Computed values

[r²SCAN+U] TlCoCl3 [P63/mmc]: energy above hull = 14 meV/atom, density = 4.96 g/cm³, formation energy with spin-orbit coupling = -1.072 eV/atom
[r²SCAN+rVV10 with HSE06 band edges] B2O3 (01−11)–Tl (0001) interface: electron barrier = 2.40 eV